Calculated properties

IrSiS (P21/c); r²SCANh; calculated E_g: 1.83 eV
BaCa2Ti2H14 (I4/mmm); r²SCAN; bulk modulus B: 59 GPa
Bi5Ir2O12 (C2/m); r²SCAN; bulk modulus B: 121 GPa
C4H6N2O7SSr (P-1); r²SCAN+rVV10; principal EFG component V_zz at the Sr site: 1.35 ×10²¹ V/m²; asymmetry parameter of the electric field gradient at Sr: 0.87; Sr NQCC (absolute value): 9.93 MHz; highest Sr NQR frequency: 1.55 MHz; principal EFG component V_zz at the S site: 21.9 ×10²¹ V/m²; asymmetry parameter of the electric field gradient at S: 0.34
La4Ni3Sb8 (I-42m); r²SCAN+rVV10; ⟨ε_2^inter⟩ (800–2500 nm): 32
Cu3MnSe2S2 (C2); r²SCAN; elastic tensor component C44: 22.2 GPa; elastic tensor component C55: 14.2 GPa; elastic tensor component C66: 23.2 GPa; elastic tensor component C15: -6.2 GPa; elastic tensor component C25: -0.2 GPa; elastic tensor component C35: 6.3 GPa
CaNiCN (P4/nmm), (100)-oriented surface, 10.3 Å film; GGA-PBEsol; E_surf: 1.55 J m⁻²
USiS (P4/nmm), +0.8% biaxial strain in the (001) plane; GGA-PBEsol; strain perpendicular to the (001) plane: -0.324 %
Dy2Au2In (P4/mbm), (100) surface, ending in half a plane of In over Au; r²SCAN; E_surf: 1.22 J m⁻²
TiMn5Al4 (P4/mmm); r²SCAN; Fermi-level density of states: 0.51 per eV per atom
TlCaRhF6 (Imma); HSE; calculated E_g (direct): 3.55 eV; calculated band gap including spin-orbit coupling: 3.49 eV; calculated lowest direct bandgap including spin-orbit interaction: 3.52 eV
γ-aluminum hydride; r²SCAN; E_hull: 15 meV atom⁻¹; E_coh: 2.70 eV per atom; volumetric mass density: 1.31 g/cm3 [experimental value: AlH3 (R-3c): cohesive energy = 2.67 eV per atom; AlH3 (α, R-3c): density = 1.477 g/cm³]